MoN2Ta (space group Pmn21); DFT (PBEsol); density of states within about 0.2 eV of the Fermi energy 0.521 states/eV per atom; Voigt–Reuss–Hill shear modulus 45.97 GPa; VRH-averaged elastic modulus E 130.2 GPa; Poisson's ratio (Voigt–Reuss–Hill average) 0.416; polycrystalline longitudinal elastic wave velocity vl 5.556 km/s; S-wave velocity of the polycrystalline material 2.106 km/s
Fr2NaGaP2 (space group Ibam); r2SCAN+rVV10 shifted to the HSE06 gap; computed optical absorption onset relative to Eg 0.15 eV; photon energy hν at the 10 per micron onset of direct absorption 2.42 eV; absorption coefficient at 589 nm from direct transitions 3.0 per μm; photovoltaic efficiency limit of a 0.5 μm film from direct optical transitions 23.1 %
PtSi3Y3 (space group Imm2); r2SCAN meta-GGA; ⟨V_Bader⟩(Y) 16.3 Å^3; ⟨V_Bader⟩(Pt) 27.6 Å^3; ⟨V_Bader⟩(Si) 24.1 Å^3
IrMgZn (space group Imma); r2SCAN meta-GGA; unsigned quadrupole coupling constant (QCC) of Zn 33.2 MHz; frequency of the uppermost Zn NQR line 8.91 MHz
In5S8 (space group F-43m), (331) surface, ending in half a plane of S over In; r2SCAN meta-GGA; work function 5.60 eV
CaGe2PdPt (space group P4/nmm); r2SCAN meta-GGA; DOS(EF) (with SOC) 0.42 per eV per atom
AgGaTe2 (space group R3m), (11-20) surface, 8.9 Å film; r2SCAN+SOC; surface energy 0.13 J/m2
Au2CaO8Sr4 (space group I4/mmm); r2SCAN meta-GGA; modulus of rigidity 29.9 GPa; Young's modulus E 81.8 GPa; Poisson's ratio ν 0.37; volumetric mass density 6.91 g/cc; modulus of hydrostatic compression 102 GPa; universal anisotropy 16
Al2MgSe4(100) surface (space group I-4); r2SCAN+rVV10; surface energy 0.73 J/m2
Ag5Si (space group Amm2), +3% axial strain in the [100] direction; DFT-LDA; density of states within about 0.2 eV of the Fermi energy 0.305 states/eV per atom
BaAg2Sn2 (space group I4/mmm); r2SCAN meta-GGA (remark: without LO-TO splitting); ω_max(Γ) 152 cm^-1
orthorhombic Bi2Se3 (space group Pnma), V on Bi's site; the study of a defect (r2SCAN+rVV10, along one configuration coordinate); FWHM of the defect emission band at room temperature 0.27 eV; defect Huang-Rhys factor S 16.1
C12H12Br4CuN2 (space group P-1); r2SCAN+rVV10; modulus of rigidity 5.5 GPa; Young's modulus E 14.3 GPa; Poisson's ratio ν 0.29; volumetric mass density 2.49 g/cc; modulus of hydrostatic compression 11.2 GPa; universal anisotropy 3.9
Rb2DyTmSe4 (space group P2/m); r2SCAN+rVV10; electron effective mass 0.52 m_e
MnP4 (space group Cc), silicon on the phosphorus site, lattice site 4a (0.03 0.42 0.76), growth environment most favourable for its incorporation; r2SCAN with HSE06 band edges; formation energy (charge 0, Fermi level at VBM) 1.23 eV; formation energy (charge -1, Fermi level at VBM) 1.27 eV
NiAu2 (space group I4/mmm); MACE-MPA-0 (machine-learned potential); lowest Γ-point phonon frequency excluding acoustic modes (imaginary reported as negative) 73.68 cm^-1